{"compound": "NiAlGe2", "space_group": "P-3m1", "method": "DFT-r2SCAN", "unit cell volume [Å³]": 1386, "number of formula units Z": 20}
{"compound": "beta-manganese monoboride", "method": "DFT-r2SCAN", "volume of the conventional unit cell [Å³]": 66.56, "number of atoms in the cell": 8}
{"compound": "Cs3FeBr5", "space_group": "I4/mcm", "method": "r2SCAN+U", "unit cell volume (Z = 4) [Å³]": 1446, "volume per atom [Å³]": 40.17}
{"compound": "Ti4H7F", "space_group": "P-43m", "method": "DFT-PBEsol", "unit cell volume (Z = 1) [Å³]": 90.81, "volume per atom [Å³]": 7.567}
{"compound": "URhAl", "space_group": "P-62m", "method": "N12", "unit cell volume (9 atoms) [Å³]": 165.7}
{"compound": "FrNbSe3", "space_group": "P6_3mc", "method": "r2SCAN+rVV10", "unit-cell volume [Å³]": 311.8, "number of atoms in the cell": 10, "volume per atom [Å³]": 31.18}
{"compound": "K2NiF4-type calcium orthogermanate", "method": "DFT-PBEsol", "conventional cell volume [Å³]": 162.8, "number of atoms in the cell": 14}
{"compound": "Mn2ZnAs2", "space_group": "P-3m1", "method": "DFT-r2SCAN", "unit cell volume [Å³]": 97.60, "number of atoms in the cell": 5}
{"compound": "CuPt-ordered InAlP2", "space_group": "R3m", "method": "GFN1-xTB (tight binding)", "unit cell volume (hexagonal axes) [Å³]": 285.5, "number of atoms in the cell": 12}
{"compound": "alpha-titanium", "method": "CHGNet 0.3.0 (machine-learned potential)", "unit cell volume (2 atoms) [Å³]": 34.87}
{"compound": "Cd5OS4", "space_group": "P-4m2", "method": "r2SCAN+rVV10", "volume of the unit cell [Å³]": 1369, "number of atoms in the cell": 60}
{"compound": "Zr2Fe3Co", "space_group": "R-3m", "method": "r2SCAN+rVV10", "cell volume (hexagonal axes, Z = 3) [Å³]": 263.2}
{"compound": "HoOI", "space_group": "P4/nmm", "method": "r2SCAN+rVV10", "conventional cell volume (Z = 2) [Å³]": 138.6, "volume per atom [Å³]": 23.10}
{"compound": "K2MgMo2O8·2H2O", "space_group": "P-1", "method": "DFT-r2SCAN", "volume of the unit cell [Å³]": 249.5, "number of formula units Z": 1, "volume per atom [Å³]": 13.13}
{"compound": "CsRbPdBr5F", "space_group": "Imm2", "method": "DFT-PBEsol", "conventional cell volume (18 atoms) [Å³]": 550.7, "volume per atom [Å³]": 30.60}
{"compound": "SrLa2TeO7", "space_group": "P2_1/c", "method": "DFT-r2SCAN", "unit cell volume (Z = 4) [Å³]": 633.6}
{"compound": "CaMg2Ni9", "space_group": "R-3m", "method": "DFT-r2SCAN", "volume of the unit cell (hexagonal axes) [Å³]": 469.8, "number of atoms in the cell": 36}
{"compound": "Ca2Rh5InP2", "space_group": "P4/mbm", "method": "DFT-r2SCAN", "conventional cell volume [Å³]": 327.0, "number of formula units Z": 2, "volume per atom [Å³]": 16.35}
{"compound": "Mn2RhGe3", "space_group": "Cmmm", "method": "DFT-r2SCAN", "cell volume V [Å³]": 192.4, "number of atoms in the cell": 12}
{"compound": "Nb3AuZn", "space_group": "P2_13", "method": "DFT-r2SCAN", "volume of the unit cell [Å³]": 338.4, "number of formula units Z": 4}
{"compound": "AgCuIn2S2Te2", "space_group": "C2", "method": "DFT-PBEsol", "unit cell volume (16 atoms) [Å³]": 422.8}
{"compound": "Bi2S2Te", "space_group": "I4/mmm", "method": "SevenNet-0 (machine-learned potential)", "cell volume (Z = 2) [Å³]": 274.0, "volume per atom [Å³]": 27.40}
{"compound": "Ti2MnF9", "space_group": "P-3m1", "method": "DFT (LDA)", "unit cell volume (12 atoms) [Å³]": 174.8}
{"compound": "2H-tungsten diselenide", "space_group": "P6_3/mmc", "method": "r2SCAN+rVV10", "unit-cell volume (6 atoms) [Å³]": 124.0}